Calculated properties

## ordered Ga0.5Al0.5P (#160), +1.5% biaxial strain parallel to (0001), zero out-of-plane strain
DFT-PBEsol results
wavenumber of the lowest-lying optical phonon at the Brillouin zone centre (negative if imaginary): 92.09 cm⁻¹

## SrNi4P2 (#166)
DFT-r2SCAN results
formation energy from the elements: -0.64 eV/atom

## CrIr2Rh (#123)
TM results
remark: doubtful: it includes the strain energy of another functional's geometry
formation energy from the elements: -0.17 eV/atom

## KCdRuCl6 (#149)
r2SCAN+rVV10 results
K 3p orbital occupancy per atom: 6.0
centre of gravity of the occupied K 3p states with respect to the top of the valence band: -12.80 eV
Cd 4d orbital occupancy per atom: 10
centre of gravity of the occupied Cd 4d states with respect to the top of the valence band: -7.97 eV
Ru 4d orbital occupancy per atom: 6.5
centre of gravity of the occupied Ru 4d states with respect to the top of the valence band: -2.31 eV